| crystal | symmetry | system | functional | result |
|---|---|---|---|---|
| ordered Mg0.5Hg0.5Te | Cm | - | SevenNet-0 (machine-learned potential) | Debye temperature from elastic wave velocities 143.2 K |
| LiGaGeO4 | R-3 | - | HSE06 | calculated band gap 4.8 eV |
| Sn5PoTe4 | I4mm | - | r2SCAN+rVV10 | modulus of rigidity 17 GPa; Young's modulus (Y) 44 GPa |
| RbNaIn2Br4 | P2/m | - | r2SCAN+rVV10 shifted to the HSE06 gap | n(0) 1.98; ion-clamped dielectric constant 3.92; index of refraction at 589 nm 2.07; long-wavelength birefringence 0.024; refractive-index anisotropy at 589 nm 0.030; constringence 14 |
| Rb2Li2RhO4 | C2/m | constrained to the K2Li2RhO4 lattice | PBEsol | average DOS within approximately ±0.2 eV of the Fermi level 0.361 states/eV per atom; spin polarization around the Fermi energy -50.40 %; maximum local spin moment 0.570 μB |
| WCr2 | Fd-3m | - | r²SCAN | average QTAIM atomic volume of W 16.9 Å³; average QTAIM atomic volume of Cr 10.9 Å³ |
| Zr4Ti2C3S3 | C2/c | - | r²SCAN | Zr 4d electron count per atom (filled states) 2.9; Ti 3d electron count per atom (filled states) 2.8; occupied Ti 3d band center relative to the Fermi level -2.93 eV; C 2p electron count per atom (filled states) 3.3; occupied C 2p band center relative to the Fermi level -3.56 eV; S 3p electron count per atom (filled states) 4.6 |
| NaCaSb | P-62m | - | r2SCAN+rVV10 | electron effective mass m* 0.35 mₑ |
| PuSnOSe2 | P4/nmm | - | r2SCAN+rVV10 | saturation magnetic polarisation J_s 0.48 T; spin polarisation P(E_F) 63 % |
| cubic Ir(110)/monoclinic Sc2Si2O7(110) interface | - | - | r2SCAN+rVV10 | shortest nearest-neighbor distance across the interface 2.11 Å; interface dipole potential 0.55 eV |
| CaAu8Sn3 | R3m | - | r²SCAN | Au 5d electron count per atom (filled states) 9.7; occupied Au 5d band center relative to the Fermi level -4.45 eV; Sn 5s electron count per atom (filled states) 1.8; occupied Sn 5s band center relative to the Fermi level -6.57 eV; Sn 5p electron count per atom (filled states) 2.7; occupied Sn 5p band center relative to the Fermi level -3.13 eV |
| Rb2CdThS4 | P2/m | - | r2SCAN+rVV10 shifted to the HSE06 gap | refractive index n for 589 nm light polarised normal to (001) 2.24; real part of the refractive index for E ∥ a at 589 nm 2.36; index of refraction for b-polarized light (589 nm) 2.39 |
| Zr10Bi7 | P-31m | - | r²SCAN | ⟨q_Bader⟩(Zr) 1.02 e; ⟨q_Bader⟩(Bi) -1.45 e |
| La2TiVO6 | P21/c | - | r2SCAN+U | La root mean square displacement (1D RMSD) at 0 K 0.034 Å; Ti root mean square displacement (1D RMSD) at 0 K 0.037 Å; V root mean square displacement (1D RMSD) at 0 K 0.037 Å; O root mean square displacement (1D RMSD) at 0 K 0.058 Å |
| FeRh3 | Cmmm | - | r²SCAN | ΔH_f -0.1 eV/atom |
| ThZrGe2O8 | I-4m2 | - | r²SCAN | ΔE(VB1–VB2) 0.00 eV |